* Fe2LiO10P3 (P21/m): r2SCAN+U ΘCW -2.5 K
* CsFeMo2O8 (P-3m1): r2SCAN+U ΘCW -2.6 K
* AcCrO6Po (P-31c): r²SCAN ΘCW -368 K
* CuMgO4Pt (Imma): r2SCAN+U ΘCW 11 K
* F6Fe2Sr (C2/m): r2SCAN+U ΘCW -14 K
* AgCrSe3Sr (P21/m): r²SCAN ΘCW 239 K
* AgCuIrO4 (Imma): r²SCAN ΘCW -115 K
* NbTi2Zn6 (P6/mmm): r²SCAN ΘCW 87 K
* chromic fluoride (C2/m): r2SCAN+U+rVV10 ΘCW 47 K [measured: CrF3 (R-3c): Curie-Weiss temperature -124 K]